DFT results

Formula; Space group; System; Method; Result
NiPt(NH3)4(C2O4)2·4H2O; I222; -; r2SCAN+U+rVV10; "energy separation between the spin-up and spin-down valence band maxima 0.02 eV; E_CBM(opposite spin) − E_CBM 0.00 eV"
AlGaAg2S4; I-4; point defect N_S; r2SCAN with HSE06 band edges; "unpaired electron number in the q = 0 state 1; unpaired electron number in the q = -1 state 0.00"